[PBEsol+DMFT] Rh3Al5 (Cmm2): γ = 7.904 mJ/(mol K²)